Simulation summary

Task: estimate the r2SCAN+U shifted to the HSE06 gap result for SrCrF4 [C2/c].
Answer: direct absorption edge (α = 1 μm⁻¹) 4.78 eV, calculated excess of the optical onset over the energy gap 0.37 eV, direct absorption edge (α = 10 μm⁻¹) 9.14 eV, direct contribution to the absorption coefficient at 589 nm 0.00 per μm and maximum theoretical PV efficiency for a 0.5-micrometer-thick absorber (direct absorption only) 0.0 %

Task: estimate the r2SCAN+rVV10 shifted to the HSE06 gap result for triclinic C20H24N2 [P-1, No. 2].
Answer: direct absorption edge (α = 1 μm⁻¹) 3.58 eV, calculated excess of the optical onset over the energy gap 0.01 eV, direct absorption edge (α = 10 μm⁻¹) 5.16 eV, direct contribution to the absorption coefficient at 589 nm 0.00 per μm and maximum theoretical PV efficiency for a 0.5-micrometer-thick absorber (direct absorption only) 0.8 %

Q: What does r2SCAN+rVV10 shifted to the HSE06 gap give for monoclinic gallium(II) sulfide [C2/m, No. 12]?
A: The direct absorption edge (α = 1 μm⁻¹) is 2.90 eV, the calculated excess of the optical onset over the energy gap is 0.16 eV, the direct absorption edge (α = 10 μm⁻¹) is 3.74 eV, the direct contribution to the absorption coefficient at 589 nm is 0.00 per μm and the maximum theoretical PV efficiency for a 0.5-micrometer-thick absorber (direct absorption only) is 5.5 %.

Task: estimate the r2SCAN+rVV10 shifted to the HSE06 gap result for monoclinic Th(C2O4)2·4H2O [C2/c, No. 15].
Answer: direct absorption edge (α = 1 μm⁻¹) 5.48 eV, calculated excess of the optical onset over the energy gap 0.45 eV, direct absorption edge (α = 10 μm⁻¹) 6.11 eV, direct contribution to the absorption coefficient at 589 nm 0.00 per μm and maximum theoretical PV efficiency for a 0.5-micrometer-thick absorber (direct absorption only) 0.0 %

Q: What does r2SCAN shifted to the HSE06 gap give for monoclinic Nb4Ti4Ba3O21 [C2/c, No. 15]?
A: The direct absorption edge (α = 1 μm⁻¹) is 4.12 eV, the calculated excess of the optical onset over the energy gap is 0.56 eV, the direct absorption edge (α = 10 μm⁻¹) is 4.43 eV, the direct contribution to the absorption coefficient at 589 nm is 0.00 per μm and the maximum theoretical PV efficiency for a 0.5-micrometer-thick absorber (direct absorption only) is 0.0 %.

Q: What does r2SCAN+rVV10 shifted to the HSE06 gap give for monoclinic CaSrRb2Cl6 [P21/c, No. 14]?
A: The direct absorption edge (α = 1 μm⁻¹) is 6.92 eV, the calculated excess of the optical onset over the energy gap is 0.03 eV, the direct absorption edge (α = 10 μm⁻¹) is 7.56 eV, the direct contribution to the absorption coefficient at 589 nm is 0.00 per μm and the maximum theoretical PV efficiency for a 0.5-micrometer-thick absorber (direct absorption only) is 0.0 %.

Task: estimate the r2SCAN+rVV10 shifted to the HSE06 gap result for rhombohedral SrKBr3 [R-3, No. 148].
Answer: direct absorption edge (α = 1 μm⁻¹) 5.88 eV, calculated excess of the optical onset over the energy gap 0.06 eV, direct absorption edge (α = 10 μm⁻¹) 6.59 eV, direct contribution to the absorption coefficient at 589 nm 0.00 per μm and maximum theoretical PV efficiency for a 0.5-micrometer-thick absorber (direct absorption only) 0.0 %

Task: estimate the r2SCAN shifted to the HSE06 gap+SOC result for Rb3PbZn2F9 [P-3m1].
Answer: direct absorption edge (α = 1 μm⁻¹) 5.53 eV, calculated excess of the optical onset over the energy gap 0.38 eV, direct absorption edge (α = 10 μm⁻¹) 5.53 eV, direct contribution to the absorption coefficient at 589 nm 0.00 per μm and maximum theoretical PV efficiency for a 0.5-micrometer-thick absorber (direct absorption only) 0.0 %

Q: What does r2SCAN shifted to the HSE06 gap give for monoclinic BaBiO5As [C2/m, No. 12]?
A: The direct absorption edge (α = 1 μm⁻¹) is 4.61 eV, the calculated excess of the optical onset over the energy gap is 0.35 eV, the direct absorption edge (α = 10 μm⁻¹) is 5.09 eV, the direct contribution to the absorption coefficient at 589 nm is 0.00 per μm and the maximum theoretical PV efficiency for a 0.5-micrometer-thick absorber (direct absorption only) is 0.0 %.

Q: What does r2SCAN shifted to the HSE06 gap give for orthorhombic NpScO3 [Pnma, No. 62]?
A: The direct absorption edge (α = 1 μm⁻¹) is 3.19 eV, the calculated excess of the optical onset over the energy gap is 0.09 eV, the direct absorption edge (α = 10 μm⁻¹) is 3.26 eV, the direct contribution to the absorption coefficient at 589 nm is 0.00 per μm and the maximum theoretical PV efficiency for a 0.5-micrometer-thick absorber (direct absorption only) is 2.8 %.

Q: What does r2SCAN shifted to the HSE06 gap give for rhombohedral scandium aluminate [R-3, No. 148]?
A: The direct absorption edge (α = 1 μm⁻¹) is 6.47 eV, the calculated excess of the optical onset over the energy gap is 0.10 eV, the direct absorption edge (α = 10 μm⁻¹) is 6.61 eV, the direct contribution to the absorption coefficient at 589 nm is 0.00 per μm and the maximum theoretical PV efficiency for a 0.5-micrometer-thick absorber (direct absorption only) is 0.0 %.

Task: estimate the r2SCAN shifted to the HSE06 gap result for Na4GeO3 [Cc].
Answer: direct absorption edge (α = 1 μm⁻¹) 3.31 eV, calculated excess of the optical onset over the energy gap 0.55 eV, direct absorption edge (α = 10 μm⁻¹) 3.38 eV, direct contribution to the absorption coefficient at 589 nm 0.00 per μm and maximum theoretical PV efficiency for a 0.5-micrometer-thick absorber (direct absorption only) 2.8 %

Task: estimate the r2SCAN+U shifted to the HSE06 gap result for tetragonal Mn2ZnF6 [P42/mnm, No. 136].
Answer: direct absorption edge (α = 1 μm⁻¹) 5.42 eV, calculated excess of the optical onset over the energy gap 0.85 eV, direct absorption edge (α = 10 μm⁻¹) 7.04 eV, direct contribution to the absorption coefficient at 589 nm 0.00 per μm and maximum theoretical PV efficiency for a 0.5-micrometer-thick absorber (direct absorption only) 0.0 %

Q: What does r2SCAN shifted to the HSE06 gap give for monoclinic strontium dialuminate [C2/c, No. 15]?
A: The direct absorption edge (α = 1 μm⁻¹) is 6.23 eV, the calculated excess of the optical onset over the energy gap is 0.68 eV, the direct absorption edge (α = 10 μm⁻¹) is 7.49 eV, the direct contribution to the absorption coefficient at 589 nm is 0.00 per μm and the maximum theoretical PV efficiency for a 0.5-micrometer-thick absorber (direct absorption only) is 0.0 %.

Task: estimate the r2SCAN shifted to the HSE06 gap result for monoclinic VSrF7 [P21/m, No. 11].
Answer: direct absorption edge (α = 1 μm⁻¹) 4.35 eV, calculated excess of the optical onset over the energy gap 0.12 eV, direct absorption edge (α = 10 μm⁻¹) 4.99 eV, direct contribution to the absorption coefficient at 589 nm 0.00 per μm and maximum theoretical PV efficiency for a 0.5-micrometer-thick absorber (direct absorption only) 0.0 %

Task: estimate the r2SCAN+rVV10 shifted to the HSE06 gap result for C17H20O2 [P-1].
Answer: direct absorption edge (α = 1 μm⁻¹) 3.81 eV, calculated excess of the optical onset over the energy gap 0.01 eV, direct absorption edge (α = 10 μm⁻¹) 3.87 eV, direct contribution to the absorption coefficient at 589 nm 0.00 per μm and maximum theoretical PV efficiency for a 0.5-micrometer-thick absorber (direct absorption only) 0.2 %

Q: What does r2SCAN shifted to the HSE06 gap give for orthorhombic strontium thiogallate [Cccm, No. 66]?
A: The direct absorption edge (α = 1 μm⁻¹) is 4.63 eV, the calculated excess of the optical onset over the energy gap is 0.77 eV, the direct absorption edge (α = 10 μm⁻¹) is 4.81 eV, the direct contribution to the absorption coefficient at 589 nm is 0.00 per μm and the maximum theoretical PV efficiency for a 0.5-micrometer-thick absorber (direct absorption only) is 0.0 %.

Task: estimate the r2SCAN shifted to the HSE06 gap result for rhombohedral NH4Zr2P3O12 [R3c, No. 161].
Answer: direct absorption edge (α = 1 μm⁻¹) 6.47 eV, calculated excess of the optical onset over the energy gap 0.16 eV, direct absorption edge (α = 10 μm⁻¹) 6.59 eV, direct contribution to the absorption coefficient at 589 nm 0.00 per μm and maximum theoretical PV efficiency for a 0.5-micrometer-thick absorber (direct absorption only) 0.0 %

Q: What does r2SCAN shifted to the HSE06 gap give for tetragonal RuTlCs2OF5 [I4mm, No. 107]?
A: The direct absorption edge (α = 1 μm⁻¹) is 3.76 eV, the calculated excess of the optical onset over the energy gap is 0.45 eV, the direct absorption edge (α = 10 μm⁻¹) is 5.75 eV, the direct contribution to the absorption coefficient at 589 nm is 0.00 per μm and the maximum theoretical PV efficiency for a 0.5-micrometer-thick absorber (direct absorption only) is 0.4 %.

Task: estimate the r2SCAN+rVV10 shifted to the HSE06 gap result for tetragonal Cs2SeCl4 [I4/mmm, No. 139].
Answer: direct absorption edge (α = 1 μm⁻¹) 4.74 eV, calculated excess of the optical onset over the energy gap 1.30 eV, direct absorption edge (α = 10 μm⁻¹) 4.77 eV, direct contribution to the absorption coefficient at 589 nm 0.00 per μm and maximum theoretical PV efficiency for a 0.5-micrometer-thick absorber (direct absorption only) 0.4 %

Task: estimate the r2SCAN shifted to the HSE06 gap result for monoclinic GaBiBaO4 [P21/m, No. 11].
Answer: direct absorption edge (α = 1 μm⁻¹) 4.15 eV, calculated excess of the optical onset over the energy gap 0.03 eV, direct absorption edge (α = 10 μm⁻¹) 4.78 eV, direct contribution to the absorption coefficient at 589 nm 0.00 per μm and maximum theoretical PV efficiency for a 0.5-micrometer-thick absorber (direct absorption only) 0.0 %

Task: estimate the r2SCAN shifted to the HSE06 gap+SOC result for YBiSn2O7 [Imma].
Answer: direct absorption edge (α = 1 μm⁻¹) 4.05 eV, calculated excess of the optical onset over the energy gap 0.37 eV, direct absorption edge (α = 10 μm⁻¹) 4.29 eV, direct contribution to the absorption coefficient at 589 nm 0.00 per μm and maximum theoretical PV efficiency for a 0.5-micrometer-thick absorber (direct absorption only) 0.0 %

Task: estimate the r2SCAN shifted to the HSE06 gap result for wurtzite boron nitride.
Answer: direct absorption edge (α = 1 μm⁻¹) 10.08 eV, calculated excess of the optical onset over the energy gap 3.55 eV, direct absorption edge (α = 10 μm⁻¹) 10.25 eV, direct contribution to the absorption coefficient at 589 nm 0.00 per μm and maximum theoretical PV efficiency for a 0.5-micrometer-thick absorber (direct absorption only) 0.0 %

Task: estimate the r2SCAN+rVV10 shifted to the HSE06 gap result for monoclinic InTlRb2Br4 [P2/m, No. 10].
Answer: direct absorption edge (α = 1 μm⁻¹) 3.71 eV, calculated excess of the optical onset over the energy gap 0.27 eV, direct absorption edge (α = 10 μm⁻¹) 4.23 eV, direct contribution to the absorption coefficient at 589 nm 0.00 per μm and maximum theoretical PV efficiency for a 0.5-micrometer-thick absorber (direct absorption only) 0.7 %